When Bi4I in C2/m, no. 12 is calculated with r2SCAN+rVV10, the stiffness matrix element C46 is -3.1 GPa.
When sodium aurate (NaAuO2) in Cmcm, no. 63 is calculated with DFT (r2SCAN), the stiffness matrix element C44 is 16.2 GPa, the stiffness matrix element C55 is 2.1 GPa and the stiffness matrix element C66 is 8.8 GPa.
We ran r2SCAN+rVV10 on Ni2VTeSe2 in P21/m, no. 11 and found that its stiffness matrix element C46 is 19.1 GPa.
We ran DFT (r2SCAN) on meisserite (Na5UO2(HSO4)(SO4)3·H2O) and found that its stiffness matrix element C44 is 16.1 GPa, its stiffness matrix element C55 is 23.6 GPa, its stiffness matrix element C66 is 14.1 GPa, its stiffness matrix element C14 is 3.1 GPa, its stiffness matrix element C15 is 2.1 GPa and its stiffness matrix element C16 is 6.5 GPa.
When HfZrSeS5 in Pm, no. 6 is calculated with r2SCAN+rVV10 and r2SCAN, the stiffness matrix element C46 is 2.0 GPa.
We ran DFT (r2SCAN) on La3RhSn3 in C2/m and found that its stiffness matrix element C44 is 36.3 GPa, its stiffness matrix element C55 is 21.8 GPa, its stiffness matrix element C66 is 26.0 GPa, its stiffness matrix element C15 is -4.4 GPa, its stiffness matrix element C25 is 4.3 GPa and its stiffness matrix element C35 is 1.3 GPa.
We ran DFT (r2SCAN) on Pd3Ag7 in C2/m and found that its stiffness matrix element C44 is 57.8 GPa, its stiffness matrix element C55 is 25.8 GPa, its stiffness matrix element C66 is 50.3 GPa, its stiffness matrix element C15 is 14.0 GPa, its stiffness matrix element C25 is 4.0 GPa and its stiffness matrix element C35 is -15.7 GPa.
When Ba2CaRh in Immm, no. 71 is calculated with r2SCAN+rVV10, the stiffness matrix element C11 is 34.0 GPa, the stiffness matrix element C12 is 12.0 GPa, the stiffness matrix element C13 is 9.5 GPa, the stiffness matrix element C22 is 44.9 GPa and the stiffness matrix element C33 is 16.3 GPa.
When ReSi2O3(PO4)3 in P-1, no. 2 is calculated with DFT (r2SCAN), the stiffness matrix element C45 is -10.2 GPa, the stiffness matrix element C46 is -2.2 GPa and the stiffness matrix element C56 is 6.0 GPa.
We ran DFT (r2SCAN) on Ba2Au3P in Pmm2, no. 25 and found that its stiffness matrix element C11 is 76.9 GPa, its stiffness matrix element C12 is 32.3 GPa, its stiffness matrix element C13 is 34.8 GPa, its stiffness matrix element C22 is 110 GPa, its stiffness matrix element C23 is 53.6 GPa and its stiffness matrix element C33 is 103 GPa.
We ran r2SCAN+rVV10 on CsY(SeO3)Cl2 in P21/c, no. 14 and found that its stiffness matrix element C11 is 96.6 GPa, its stiffness matrix element C12 is 17.3 GPa, its stiffness matrix element C13 is 9.4 GPa, its stiffness matrix element C22 is 88.5 GPa, its stiffness matrix element C23 is 5.7 GPa and its stiffness matrix element C33 is 31.2 GPa.
When La14YAl in P4/mmm, no. 123 is calculated with DFT (r2SCAN), the stiffness matrix element C11 is 51.9 GPa, the stiffness matrix element C12 is 8.1 GPa, the stiffness matrix element C13 is 20.4 GPa, the stiffness matrix element C33 is 35.2 GPa, the stiffness matrix element C44 is 22.0 GPa and the stiffness matrix element C66 is 10.9 GPa.